[r2SCAN+U] MnNiLa2O6 (P2_1/c): E above hull = 0.0 meV/atom, mass per unit volume = 6.93 g/cc